DFT results

| formula | space group | functional | average volume of francium atoms by Bader partitioning [Å3] | average volume of silver atoms by Bader partitioning [Å3] | average volume of aluminum atoms by Bader partitioning [Å3] | average volume of chlorine atoms by Bader partitioning [Å3] |
|---|---|---|---|---|---|---|
| Fr2AgAlCl6 | Fm-3m | r²SCAN+rVV10 | 37.6 | 19.3 | 4.4 | 28.0 |